DFT results

Q: What does r²SCAN give for BaPt4Ge in C2/m?
A: The average partial charge on barium by Bader partitioning is 1.35 e, the average partial charge on platinum by Bader partitioning is -0.50 e and the average partial charge on germanium by Bader partitioning is 0.67 e.

Q: What does r²SCAN give for TlInS2-III in P63/mmc?
A: The average partial charge on thallium by Bader partitioning is 0.61 e, the average partial charge on indium by Bader partitioning is 1.43 e and the average partial charge on sulfur by Bader partitioning is -1.02 e.

Task: estimate the r²SCAN result for Pt7AuBi2Sb2 in I4/mmm.
Answer: average partial charge on platinum by Bader partitioning -0.44 e, average partial charge on gold by Bader partitioning 0.05 e, average partial charge on bismuth by Bader partitioning 0.68 e and average partial charge on antimony by Bader partitioning 0.83 e

Task: estimate the r2SCAN+rVV10 result for AtCsF in I4/mmm.
Answer: average partial charge on cesium by Bader partitioning 0.87 e, average partial charge on astatine by Bader partitioning -0.02 e and average partial charge on fluorine by Bader partitioning -0.85 e

Q: What does r2SCAN+rVV10 give for HfPu2Se6Tl3 in C2/m?
A: The average partial charge on thallium by Bader partitioning is 0.55 e, the average partial charge on plutonium by Bader partitioning is 1.60 e, the average partial charge on hafnium by Bader partitioning is 2.05 e and the average partial charge on selenium by Bader partitioning is -1.15 e.

Q: What does r2SCAN+rVV10 give for Ac2LaNa3Te6 in C2/m?
A: The average partial charge on sodium by Bader partitioning is 0.86 e, the average partial charge on lanthanum by Bader partitioning is 1.76 e, the average partial charge on actinium by Bader partitioning is 1.91 e and the average partial charge on tellurium by Bader partitioning is -1.36 e.

Q: What does r²SCAN give for BaRhZn3 in C2/m?
A: The average partial charge on barium by Bader partitioning is 1.21 e, the average partial charge on rhodium by Bader partitioning is -0.98 e and the average partial charge on zinc by Bader partitioning is -0.08 e.

Q: What does r2SCAN+rVV10 give for Cu2SnTe4 in I-42m?
A: The average partial charge on copper by Bader partitioning is 0.19 e, the average partial charge on tin by Bader partitioning is 0.72 e and the average partial charge on tellurium by Bader partitioning is -0.28 e.

Task: estimate the r2SCAN+rVV10 result for indium(I) selenide (In2Se) in Cmcm.
Answer: average partial charge on indium by Bader partitioning 0.48 e and average partial charge on selenium by Bader partitioning -0.96 e

Q: What does r2SCAN+rVV10 give for Bi6CaY5 in C2/m?
A: The average partial charge on calcium by Bader partitioning is 1.38 e, the average partial charge on yttrium by Bader partitioning is 1.70 e and the average partial charge on bismuth by Bader partitioning is -1.65 e.

Q: What does r2SCAN+U give for iron orthotitanate (Fe2TiO4) in C2/c?
A: The average partial charge on iron by Bader partitioning is 1.47 e, the average partial charge on titanium by Bader partitioning is 2.36 e and the average partial charge on oxygen by Bader partitioning is -1.32 e.

Q: What does r²SCAN give for K2Mn2S6U in C2/m?
A: The average partial charge on potassium by Bader partitioning is 0.82 e, the average partial charge on manganese by Bader partitioning is 1.33 e, the average partial charge on uranium by Bader partitioning is 2.17 e and the average partial charge on sulfur by Bader partitioning is -1.08 e.